- NaLiCdSnTe4 (space group I-4): r2SCAN+SOC atomic volume 35.8 Å³/atom
- HfRh2Au (space group P4/mmm), (212) surface: r²SCAN surface energy per unit area 2.23 J/m^2
- RuLaGe (space group I4/mmm, #139): r²SCAN reflectivity for light of wavelength 450 nm 54 %, reflectivity for light of wavelength 550 nm 51 %, reflectivity for light of wavelength 633 nm 52 %, reflectivity for light of wavelength 650 nm 51 %
- IrBa2O4 (space group I4/mmm, #139): r²SCAN single-crystal elastic constant C11 223 GPa, single-crystal elastic constant C12 115 GPa, single-crystal elastic constant C13 63.6 GPa, single-crystal elastic constant C33 203 GPa, single-crystal elastic constant C44 43.1 GPa, single-crystal elastic constant C66 61.0 GPa
- MgCu2SiSe4 (space group Pmn2_1, #31), neutral Cu vacancy defect, Cu-rich: r²SCAN formation energy E_f 0.18 eV
- Y7S (space group Cmcm, #63): r²SCAN V_zz(S) 1.71 ×10²¹ V/m², EFG asymmetry (S) 0.78, magnitude of e²qQ/h at the S site 2.86 MHz, max. NQR freq. (S) 1.57 MHz
- Au4In (space group P21/c): r²SCAN real dielectric function ε_1(633 nm) -14, optical dielectric constant (imaginary part, 633 nm) 16
- BiSnGaSr2 (space group Pmmn, #59): r2SCAN+rVV10 ΔE_f -0.74 eV per atom
- SrTeO3 (space group P21/c), (100) surface, ending in O over Te, from the bulk band edges: r²SCAN VBM depth below vacuum 5.66 eV
- SrP2F12 (space group P-4m2, #115): r2SCAN+rVV10 closest P–F contact distance 1.55 Å, closest Sr–F contact distance 2.62 Å
- Au3Cu2Pd2 (space group C2/m, #12): r²SCAN interband contribution to ε_2 at 3 eV 10, interband contribution to ε_2 at 5 eV 5.1
- MnYSrSe4 (space group P2_1/m, #11): r2SCAN+rVV10 B/G ratio 2.94, speed of longitudinal sound waves 3.65 km s⁻¹, S-wave velocity V_S 1.76 km s⁻¹, average speed of sound 1.98 km s⁻¹, Debye temperature T_D 202 K, minimum lattice contribution to the thermal conductivity 0.47 W/m-K